Computed values

InVO4 [Cmcm]; MS2; cell volume: 325.9 Å³; number of atoms in the cell: 24